Simulation summary

Na3AsS3 (P2_13, #198), arsenic antisite on the sodium site (As_Na), site 4a at 0.31 0.31 0.31, in the growth that favours it most by r2SCAN with HSE06 band edges (remark: further charges may be stable) => formation energy with Fermi level at valence band top (charge +3) -0.87 eV, formation energy with Fermi level at valence band top (charge +2) -1.16 eV, formation energy with Fermi level at valence band top (charge +1) 0.29 eV, formation energy with Fermi level at valence band top (charge 0) 1.74 eV
Ca2BiVO6 (Cmc2_1, #36), hydrogen interstitial (H_i), in the growth that favours it most by r2SCAN with HSE06 band edges (remark: further charges may be stable) => formation energy with Fermi level at valence band top (charge +1) -1.07 eV, formation energy with Fermi level at valence band top (charge -1) 4.70 eV
Mg2Al2Se5 (P-3m1, #164), native selenium interstitial (Se_i), in the growth that favours it most by r2SCAN+rVV10 with HSE06 band edges => formation energy with Fermi level at valence band top (charge +2) 1.23 eV, formation energy with Fermi level at valence band top (charge +1) 1.50 eV, formation energy with Fermi level at valence band top (charge 0) 2.32 eV, formation energy with Fermi level at valence band top (charge -1) 3.25 eV, formation energy with Fermi level at valence band top (charge -2) 4.65 eV
Ba3NF3 (P2_1/m, #11), potassium substitutional on barium (K_Ba), site 2e at 0.22 0.25 0.92, in equilibrium with the phases into which the crystal would decompose by r2SCAN with HSE06 band edges (remark: further charges may be stable) => formation energy with Fermi level at valence band top (charge -1) 2.03 eV
antiperovskite Mg3BiN, oxygen substitutional on bismuth (O_Bi), in the growth that favours it most by r2SCAN with HSE06 band edges => formation energy with Fermi level at valence band top (charge 0) 2.80 eV, formation energy with Fermi level at valence band top (charge -1) 4.14 eV
beta-Ca3N2, phosphorus substitutional on nitrogen (P_N), in the growth that favours it most by r2SCAN with HSE06 band edges => formation energy with Fermi level at valence band top (charge +2) 1.60 eV, formation energy with Fermi level at valence band top (charge +1) 1.24 eV, formation energy with Fermi level at valence band top (charge 0) 1.46 eV
MgS (R3m, #160), native sulfur interstitial (S_i), in the growth that favours it most by r2SCAN with HSE06 band edges => formation energy with Fermi level at valence band top (charge -2) 7.93 eV
alpha-TeO2 (P4_12_12, #92), copper interstitial (Cu_i), in the growth that favours it most by r2SCAN with HSE06 band edges => formation energy with Fermi level at valence band top (charge +3) -2.40 eV, formation energy with Fermi level at valence band top (charge +2) -2.17 eV, formation energy with Fermi level at valence band top (charge +1) -0.69 eV, formation energy with Fermi level at valence band top (charge 0) 2.70 eV, formation energy with Fermi level at valence band top (charge -1) 5.03 eV
ε-Ag2V4O11, titanium substitutional on vanadium (Ti_V), site 4i at 0.15 0 0.15, in equilibrium with the phases into which the crystal would decompose by r2SCAN with HSE06 band edges (remark: further charges may be stable) => formation energy with Fermi level at valence band top (charge +1) 1.19 eV, formation energy with Fermi level at valence band top (charge -1) 2.18 eV
ZrO2 (P4_2/nmc, #137), nickel interstitial (Ni_i), in the growth that favours it most by r2SCAN with HSE06 band edges (remark: further charges may be stable) => formation energy with Fermi level at valence band top (charge +4) -6.87 eV, formation energy with Fermi level at valence band top (charge +3) -5.17 eV, formation energy with Fermi level at valence band top (charge +2) -3.50 eV, formation energy with Fermi level at valence band top (charge +1) -0.04 eV, formation energy with Fermi level at valence band top (charge 0) 4.27 eV
dreyerite (BiVO4), fluorine substitutional on oxygen (F_O), in the growth that favours it most by r2SCAN with HSE06 band edges (remark: further charges may be stable) => formation energy with Fermi level at valence band top (charge +1) -1.86 eV, formation energy with Fermi level at valence band top (charge 0) 0.90 eV, formation energy with Fermi level at valence band top (charge -1) 5.48 eV
AgCuGeSe3 (Cc), Ni on Cu's site, in the growth that favours it most by r2SCAN with HSE06 band edges => formation energy with Fermi level at valence band top (charge 0) 0.62 eV, formation energy with Fermi level at valence band top (charge -1) 1.55 eV
GeAs2O4 (P21/c), Cl on O's site, site 4e at 0.46 0.11 0.75, in the growth that favours it most by r2SCAN with HSE06 band edges (remark: further charges may be stable) => formation energy with Fermi level at valence band top (charge +1) -0.51 eV, formation energy with Fermi level at valence band top (charge 0) 1.62 eV, formation energy with Fermi level at valence band top (charge -1) 3.65 eV
Ba2CaC6O6N6 (R-3, #148), oxygen antisite on the nitrogen site (O_N), in equilibrium with the phases into which the crystal would decompose by r2SCAN with HSE06 band edges => formation energy with Fermi level at valence band top (charge 0) 3.13 eV, formation energy with Fermi level at valence band top (charge -1) 7.31 eV
AgSO3F (P2_1, #4), oxygen antisite on the fluorine site (O_F), site 2a at 0.26 0.12 0.53, in the growth that favours it most by r2SCAN with HSE06 band edges (remark: further charges may be stable) => formation energy with Fermi level at valence band top (charge 0) -0.03 eV, formation energy with Fermi level at valence band top (charge -1) 1.95 eV
Ga2SiS (I-42d, #122), boron substitutional on silicon (B_Si), in the growth that favours it most by r2SCAN with HSE06 band edges => formation energy with Fermi level at valence band top (charge 0) 1.65 eV, formation energy with Fermi level at valence band top (charge -1) 1.70 eV
post-perovskite MgGeO3, fluorine substitutional on oxygen (F_O), site 4c at 0 0.92 0.25, in the growth that favours it most by r2SCAN with HSE06 band edges (remark: further charges may be stable) => formation energy with Fermi level at valence band top (charge +1) -2.30 eV, formation energy with Fermi level at valence band top (charge -1) 7.17 eV
ordered Hg0.25Cd0.75Se (Pmn2_1, #31), nitrogen substitutional on selenium (N_Se), site 2a at 0 0.83 0.13, in the growth that favours it most by r2SCAN+rVV10 with HSE06 band edges => formation energy with Fermi level at valence band top (charge +3) 5.01 eV, formation energy with Fermi level at valence band top (charge +2) 4.31 eV, formation energy with Fermi level at valence band top (charge -1) 4.50 eV
Ag3NSeO3 (R3c, #161), vacancy on the silver sublattice (V_Ag), in equilibrium with the phases into which the crystal would decompose by r2SCAN with HSE06 band edges => formation energy with Fermi level at valence band top (charge +1) -0.54 eV, formation energy with Fermi level at valence band top (charge 0) -0.07 eV
SiSe2 (I4/mcm, #140), fluorine substitutional on selenium (F_Se), in the growth that favours it most by r2SCAN+rVV10 with HSE06 band edges => formation energy with Fermi level at valence band top (charge +1) 1.10 eV, formation energy with Fermi level at valence band top (charge 0) 1.70 eV, formation energy with Fermi level at valence band top (charge -1) 3.46 eV
Ag2SiSe3 (P2_1/c, #14), phosphorus substitutional on silicon (P_Si), in the growth that favours it most by r2SCAN with HSE06 band edges (remark: further charges may be stable) => formation energy with Fermi level at valence band top (charge +1) -0.09 eV, formation energy with Fermi level at valence band top (charge -1) 1.70 eV
MgCuP (Pnma), Mg vacancy, in the growth that favours it most by r2SCAN with HSE06 band edges => formation energy with Fermi level at valence band top (charge 0) 0.88 eV, formation energy with Fermi level at valence band top (charge -1) 0.89 eV, formation energy with Fermi level at valence band top (charge -2) 0.94 eV
Au2O(SeO3)2 (Pba2, #32), hydrogen interstitial (H_i), in equilibrium with the phases into which the crystal would decompose by r2SCAN+rVV10 with HSE06 band edges => formation energy with Fermi level at valence band top (charge +1) -1.24 eV, formation energy with Fermi level at valence band top (charge 0) 0.82 eV, formation energy with Fermi level at valence band top (charge -1) 3.41 eV
BaGeTeO6 (P312), interstitial H, in the growth that favours it most by r2SCAN with HSE06 band edges => formation energy with Fermi level at valence band top (charge +1) -2.07 eV, formation energy with Fermi level at valence band top (charge 0) 2.09 eV, formation energy with Fermi level at valence band top (charge -1) 6.04 eV
defect chalcopyrite ZnGa2S4 (I-4, #82), sulfur antisite on the zinc site (S_Zn), in the growth that favours it most by r2SCAN with HSE06 band edges (remark: further charges may be stable) => formation energy with Fermi level at valence band top (charge +4) 1.03 eV, formation energy with Fermi level at valence band top (charge +3) 0.67 eV, formation energy with Fermi level at valence band top (charge +2) 0.87 eV, formation energy with Fermi level at valence band top (charge +1) 1.07 eV, formation energy with Fermi level at valence band top (charge 0) 1.93 eV, formation energy with Fermi level at valence band top (charge -1) 4.07 eV
K2Ge(IO3)6 (R-3, #148), promethium substitutional on potassium (Pm_K), in equilibrium with the phases into which the crystal would decompose by r2SCAN with HSE06 band edges (remark: further charges may be stable) => formation energy with Fermi level at valence band top (charge +2) -2.02 eV, formation energy with Fermi level at valence band top (charge +1) 1.46 eV, formation energy with Fermi level at valence band top (charge 0) 4.08 eV
zircon-type CaCrO4, hydrogen interstitial (H_i), in the growth that favours it most by r2SCAN with HSE06 band edges => formation energy with Fermi level at valence band top (charge +1) -1.74 eV, formation energy with Fermi level at valence band top (charge 0) 0.74 eV
ordered In0.5Ga0.5N (I-42d, #122), native nitrogen interstitial (N_i), in equilibrium with the phases into which the crystal would decompose by r2SCAN with HSE06 band edges (remark: further charges may be stable) => formation energy with Fermi level at valence band top (charge +2) 1.89 eV, formation energy with Fermi level at valence band top (charge +1) 2.46 eV
Cs4Mg3H10 (Cmce), interstitial H, in equilibrium with the phases into which the crystal would decompose by r2SCAN with HSE06 band edges => formation energy with Fermi level at valence band top (charge +1) -0.83 eV, formation energy with Fermi level at valence band top (charge 0) 1.97 eV, formation energy with Fermi level at valence band top (charge -1) 4.49 eV
Ga2TeS4 (I4/m), interstitial H, in the growth that favours it most by r2SCAN+rVV10 with HSE06 band edges (remark: further charges may be stable) => formation energy with Fermi level at valence band top (charge +1) 0.20 eV, formation energy with Fermi level at valence band top (charge 0) 1.80 eV, formation energy with Fermi level at valence band top (charge -1) 3.30 eV
Li3SbO4 (P2/c), C on O's site, site 4g at 0.28 0.4 0.51, in the growth that favours it most by r2SCAN with HSE06 band edges (remark: further charges may be stable) => formation energy with Fermi level at valence band top (charge -2) 12.86 eV
ordered Mg0.5Zn0.5Se (Pmn2_1, #31), nitrogen substitutional on selenium (N_Se), site 2a at 0 0.87 0.24, in the growth that favours it most by r2SCAN+rVV10 with HSE06 band edges (remark: further charges may be stable) => formation energy with Fermi level at valence band top (charge +3) 3.29 eV, formation energy with Fermi level at valence band top (charge +1) 3.00 eV, formation energy with Fermi level at valence band top (charge 0) 2.48 eV, formation energy with Fermi level at valence band top (charge -1) 2.96 eV